Crystal	Space group	Functional	Remark	Result
La2AlGe	Amm2, orthorhombic	MS0	-	volume of the unit cell (Z = 2) 221.4 Å³
Ba3Sr	P4/mmm, tetragonal	DFT (r2SCAN)	-	unit cell volume 250.9 Å³; number of atoms in the cell 4; volume per atom 62.71 Å³
Rh3Pt	I4/mmm, tetragonal	DFT-PBEsol	-	cell volume 111.0 Å³; number of atoms in the cell 8
FrRbLuInI6	F-43m, cubic	PET-MAD-S 1.6 (machine-learned potential)	-	volume of the conventional unit cell (Z = 4) 1944 Å³
VRuP2	P21/m, monoclinic	DFT (r2SCAN)	-	unit cell volume 108.4 Å³; number of formula units Z 2; volume per atom 13.55 Å³
Cs2AuSi	I-42m, tetragonal	DFT (r2SCAN)	-	unit cell volume (32 atoms) 1523 Å³
BAl3N2P2	P3m1, trigonal	LAK	-	conventional cell volume 115.7 Å³; number of formula units Z 1
SnSi3C4	P3m1, trigonal	optB88-vdW	-	cell volume V (8 atoms) 97.24 Å³; volume per atom 12.15 Å³
Ir3Ru	Pm-3m	rSCAN	-	unit-cell volume (4 atoms) 56.03 Å³; volume per atom 14.01 Å³
RbLi2Au2Sb2	R-3m	r²SCAN+rVV10	-	volume of the unit cell (hexagonal axes, Z = 3) 516.8 Å³; volume per atom 24.61 Å³
ZnCdSn2P2As2	C2, monoclinic	HISS	-	cell volume 399.7 Å³; number of formula units Z 2
CaAl2Po4	I422, tetragonal	DFT (r2SCAN)	-	unit-cell volume 485.4 Å³; number of atoms in the cell 14; volume per atom 34.67 Å³
Ni6Ga4AlIn	I4/mmm, tetragonal	r²SCAN+rVV10	-	unit cell volume 295.9 Å³; number of formula units Z 2; volume per atom 12.33 Å³
Nb3Be2	P4/mbm, tetragonal	DFT (r2SCAN)	-	unit-cell volume (Z = 2) 142.4 Å³
zirconium oxysulfide	F-43m, cubic	WC	-	volume of the conventional unit cell (12 atoms) 188.1 Å³
Pd2GeSi	Pmc21, orthorhombic	DFT (r2SCAN)	-	conventional cell volume 123.6 Å³; number of atoms in the cell 8; volume per atom 15.46 Å³
Ti3CoOs	I4mm, tetragonal	DFT-PBEsol	-	cell volume 140.1 Å³; number of atoms in the cell 10
NdAl2Ge2	P-3m1, trigonal	vdW-DF-cx	-	volume of the conventional unit cell (5 atoms) 107.2 Å³; volume per atom 21.43 Å³
Zn2TeSe	P-4m2	RPBE	-	unit-cell volume 113.8 Å³; number of formula units Z 1
Tm4Ni2C5	Pmm2, orthorhombic	DFT-PBE	-	unit cell volume (Z = 1) 149.7 Å³
Mg2Sb2O7	P-1, triclinic	DFT (r2SCAN)	-	conventional cell volume 247.9 Å³; number of formula units Z 2; volume per atom 11.27 Å³
Cs3AuI2	Amm2	r²SCAN+rVV10	-	volume of the conventional unit cell 553.4 Å³; number of formula units Z 2; volume per atom 46.12 Å³
LiBiTeO6	Imma, orthorhombic	DFT (r2SCAN)	-	unit-cell volume 555.0 Å³; number of formula units Z 4
Mg2AgAlTe4	I-42m	r²SCAN+rVV10	-	cell volume V 509.2 Å³; number of atoms in the cell 16
magnesium thiocyanate	C2/m, monoclinic	DFT (LDA)	-	unit cell volume (Z = 2) 213.5 Å³
Hg8Ge	I4/mmm	hybrid DFT (HSE06)	-	conventional cell volume 443.3 Å³; number of atoms in the cell 18; volume per atom 24.63 Å³
ScZrCS	P-3m1, trigonal	DFT (r2SCAN)	-	unit-cell volume 123.6 Å³; number of atoms in the cell 8; volume per atom 15.45 Å³
In4Ga2N5As	P3m1, trigonal	r²SCAN+rVV10	-	conventional cell volume 190.8 Å³; number of formula units Z 1
SiSn	R-3m, rhombohedral	optB88-vdW	-	unit-cell volume (hexagonal axes) 338.9 Å³; number of formula units Z 6
GeSb2Te4	R-3m	MACE-MPA-0 (machine-learned potential)	-	conventional cell volume (hexagonal axes) 639.1 Å³; number of atoms in the cell 21
Co3Pt4Cu	P4/mmm, tetragonal	EAM (force field)	-	cell volume (Z = 1) 102.9 Å³
Ti3V2Mo	Cmmm	DFT-PBEsol	not the ground state; doubtful	volume of the unit cell 178.9 Å³; number of atoms in the cell 12